Mg3Nb2O8 (No. 64), interstitial hydrogen atom, at the defect's most favorable μ limit; r2SCAN with HSE06 band edges; formation energy (charge +1, Fermi level at VBM) -2.98 eV; formation energy (charge 0, Fermi level at VBM) 1.51 eV; formation energy (charge -1, Fermi level at VBM) 6.06 eV
spinel zinc indate, indium-on-zinc antisite, at the defect's most favorable μ limit; r2SCAN with HSE06 band edges (remark: further charges may be stable; Its formation energy is below zero at every Fermi level, so either the crystal takes up this defect in bulk, or a competing phase that would limit it isn't listed); formation energy (charge +1, Fermi level at VBM) -3.04 eV
cadmium sulphide (No. 186), oxygen incorporated on the sulfur sublattice, Wyckoff position 2b at (1/3, 2/3, 0.44), growth conditions that minimize the defect formation energy; r2SCAN+rVV10 with HSE06 band edges; formation energy (charge +2, Fermi level at VBM) 1.25 eV; formation energy (charge 0, Fermi level at VBM) 0.51 eV; formation energy (charge -1, Fermi level at VBM) 3.41 eV
orthorhombic Sb2Se3 (Pnma), Al on Sb's site, site 4c at 0.25 0.25 0.44, in the growth that favours it most; r2SCAN+rVV10 with HSE06 band edges (remark: further charges may be stable; The perfect crystal gains by a distortion that a defect or a carrier set off in another calculation, so it is probably unstable at 0 K, and these numbers are for the undistorted form); formation energy (charge 0, Fermi level at VBM) 1.01 eV; formation energy (charge -1, Fermi level at VBM) 1.87 eV; formation energy (charge -2, Fermi level at VBM) 2.72 eV
Zn3BeS4 (No. 121), nitrogen incorporated on the sulfur sublattice, at the defect's most favorable μ limit; r2SCAN with HSE06 band edges (remark: further charges may be stable); formation energy (charge +1, Fermi level at VBM) 2.75 eV; formation energy (charge -1, Fermi level at VBM) 3.76 eV
Al4TiO8 (No. 12), titanium interstitial, at the defect's most favorable μ limit; r2SCAN with HSE06 band edges (remark: further charges may be stable); formation energy (charge +3, Fermi level at VBM) -8.73 eV
Nb3Sb2Te5 (I-43m), Te vacancy, site 8c at 0.34 0.34 0.34, in the growth that favours it most; r2SCAN with HSE06 band edges; formation energy (charge +2, Fermi level at VBM) 1.63 eV; formation energy (charge +1, Fermi level at VBM) 1.85 eV; formation energy (charge 0, Fermi level at VBM) 2.42 eV; formation energy (charge -1, Fermi level at VBM) 3.28 eV; formation energy (charge -2, Fermi level at VBM) 4.30 eV; formation energy (charge -3, Fermi level at VBM) 5.52 eV
C18H6F6N2O4 (No. 14), nitrogen monovacancy, chemical potentials set by the host's decomposition products; r2SCAN+rVV10 with HSE06 band edges; formation energy (charge +1, Fermi level at VBM) 1.01 eV; formation energy (charge 0, Fermi level at VBM) 1.27 eV; formation energy (charge -1, Fermi level at VBM) 3.83 eV
β-gallium(III) oxide, lanthanum incorporated on the gallium sublattice, 4i, frac. coords. 0.34 0 0.19, growth conditions minimizing the defect's E_form; r2SCAN with HSE06 band edges; formation energy (charge 0, Fermi level at VBM) 2.46 eV
luzonite-type In0.25Ga0.75P, silicon incorporated on the gallium sublattice, at the defect's most favorable μ limit; r2SCAN with HSE06 band edges; formation energy (charge +1, Fermi level at VBM) -0.78 eV; formation energy (charge 0, Fermi level at VBM) 1.24 eV; formation energy (charge -1, Fermi level at VBM) 3.70 eV
ordered CdSe0.75S0.25 (No. 31), selenium-on-sulfur antisite, at the defect's most favorable μ limit; r2SCAN+rVV10 with HSE06 band edges; formation energy (charge 0, Fermi level at VBM) -0.03 eV
C8H8Cu2N8 (P21/c), H vacancy, site 4e at 0.07 0.01 0.85, in equilibrium with the phases into which the crystal would decompose; r2SCAN+rVV10 with HSE06 band edges (remark: further charges may be stable); formation energy (charge 0, Fermi level at VBM) 1.55 eV; formation energy (charge -1, Fermi level at VBM) 4.26 eV
wurtzite zinc oxide, iridium incorporated on the zinc sublattice, at the defect's most favorable μ limit; r2SCAN with HSE06 band edges (remark: further charges may be stable); formation energy (charge +2, Fermi level at VBM) 0.21 eV; formation energy (charge 0, Fermi level at VBM) 4.12 eV; formation energy (charge -1, Fermi level at VBM) 6.83 eV
ordered Sr0.2Ca0.8O (No. 12), strontium interstitial, at the defect's most favorable μ limit; r2SCAN with HSE06 band edges (remark: further charges may be stable); formation energy (charge +1, Fermi level at VBM) 3.92 eV
ordered ZnTe0.5S0.5 (No. 8), sulfur interstitial, at the defect's most favorable μ limit; r2SCAN with HSE06 band edges (remark: further charges may be stable); formation energy (charge 0, Fermi level at VBM) 2.48 eV; formation energy (charge -2, Fermi level at VBM) 6.18 eV
SiAs4Se8 (No. 216), fluorine incorporated on the selenium sublattice, 16e position (0.12, 0.12, 0.12), grown under conditions most conducive to this defect; r2SCAN+rVV10 with HSE06 band edges; formation energy (charge +1, Fermi level at VBM) -0.01 eV; formation energy (charge -1, Fermi level at VBM) 1.85 eV
sodium thiosulphate (No. 14), sulfur monovacancy, 4e position (0.29, 0.1, 0.48), grown under conditions most conducive to this defect; r2SCAN with HSE06 band edges; formation energy (charge +1, Fermi level at VBM) -0.10 eV; formation energy (charge 0, Fermi level at VBM) 0.82 eV; formation energy (charge -1, Fermi level at VBM) 5.13 eV; formation energy (charge -2, Fermi level at VBM) 9.52 eV
CdInPSe (No. 160), lithium incorporated on the cadmium sublattice, at the defect's most favorable μ limit; r2SCAN+rVV10 with HSE06 band edges; formation energy (charge +1, Fermi level at VBM) 2.16 eV; formation energy (charge 0, Fermi level at VBM) 1.41 eV; formation energy (charge -1, Fermi level at VBM) 1.46 eV
Ge3TeSe2 (No. 156), tellurium interstitial, at the defect's most favorable μ limit; r2SCAN+rVV10 with HSE06 band edges; formation energy (charge -1, Fermi level at VBM) 3.60 eV
TlLuTe2 (No. 166), zirconium incorporated on the lutetium sublattice, at the defect's most favorable μ limit; r2SCAN+rVV10 with HSE06 band edges; formation energy (charge +1, Fermi level at VBM) 0.25 eV; formation energy (charge 0, Fermi level at VBM) 0.47 eV; formation energy (charge -1, Fermi level at VBM) 1.08 eV
AgCuHgSiSe4 (No. 82), lithium incorporated on the mercury sublattice, at the defect's most favorable μ limit; r2SCAN with HSE06 band edges; formation energy (charge 0, Fermi level at VBM) 0.68 eV; formation energy (charge -1, Fermi level at VBM) 0.71 eV
Ag2SiO3 (P212121), B on Si's site, in equilibrium with the phases into which the crystal would decompose; r2SCAN with HSE06 band edges; formation energy (charge 0, Fermi level at VBM) 0.67 eV; formation energy (charge -1, Fermi level at VBM) 1.64 eV
Sr2ZnPdO5 (Cmc21), Nd on Pd's site, in equilibrium with the phases into which the crystal would decompose; r2SCAN with HSE06 band edges (remark: further charges may be stable); formation energy (charge +1, Fermi level at VBM) 3.06 eV; formation energy (charge 0, Fermi level at VBM) 2.31 eV; formation energy (charge -1, Fermi level at VBM) 2.61 eV
ZnAl2Se4 (I-4), Se vacancy, in the growth that favours it most; r2SCAN with HSE06 band edges; formation energy (charge +2, Fermi level at VBM) -0.74 eV; formation energy (charge +1, Fermi level at VBM) 0.82 eV; formation energy (charge 0, Fermi level at VBM) 1.80 eV
chalcopyrite MgSnAs2, samarium incorporated on the magnesium sublattice, at the defect's most favorable μ limit; r2SCAN+rVV10 with HSE06 band edges; formation energy (charge +1, Fermi level at VBM) 1.05 eV; formation energy (charge 0, Fermi level at VBM) 2.33 eV; formation energy (charge -1, Fermi level at VBM) 4.33 eV
Mg6ZrO8 (No. 225), magnesium interstitial, at the defect's most favorable μ limit; r2SCAN with HSE06 band edges (remark: further charges may be stable; The perfect crystal gains by a distortion that a defect or a carrier set off in another calculation, so it is probably unstable at 0 K, and these numbers are for the undistorted form); formation energy (charge +2, Fermi level at VBM) -9.95 eV; formation energy (charge +1, Fermi level at VBM) -5.20 eV
HgZn2Se3 (No. 9), selenium interstitial, at the defect's most favorable μ limit; r2SCAN+rVV10 with HSE06 band edges; formation energy (charge +2, Fermi level at VBM) 1.66 eV; formation energy (charge +1, Fermi level at VBM) 1.70 eV; formation energy (charge 0, Fermi level at VBM) 2.08 eV; formation energy (charge -1, Fermi level at VBM) 4.33 eV
MgCd2ZnO4 (No. 74), nitrogen incorporated on the oxygen sublattice, 8i, frac. coords. 0.23 0.25 0.49, growth conditions minimizing the defect's E_form; r2SCAN with HSE06 band edges; formation energy (charge -1, Fermi level at VBM) 4.63 eV
BaAuSF (Cmme), La on Ba's site, in the growth that favours it most; r2SCAN with HSE06 band edges (remark: further charges may be stable); formation energy (charge +1, Fermi level at VBM) -0.12 eV
LaBi3Te6 (No. 11), tellurium interstitial, at the defect's most favorable μ limit; r2SCAN+rVV10 with HSE06 band edges; formation energy (charge +2, Fermi level at VBM) 0.82 eV; formation energy (charge +1, Fermi level at VBM) 1.40 eV; formation energy (charge 0, Fermi level at VBM) 1.48 eV; formation energy (charge -1, Fermi level at VBM) 2.67 eV
CuBS2 (No. 122), nitrogen incorporated on the sulfur sublattice, at the defect's most favorable μ limit; r2SCAN with HSE06 band edges (remark: further charges may be stable); formation energy (charge 0, Fermi level at VBM) 3.02 eV; formation energy (charge -1, Fermi level at VBM) 3.42 eV
8H-zinc sulphide (No. 186), sulfur interstitial, at the defect's most favorable μ limit; r2SCAN with HSE06 band edges (remark: further charges may be stable); formation energy (charge +1, Fermi level at VBM) 1.57 eV; formation energy (charge 0, Fermi level at VBM) 2.25 eV; formation energy (charge -1, Fermi level at VBM) 5.81 eV; formation energy (charge -2, Fermi level at VBM) 8.41 eV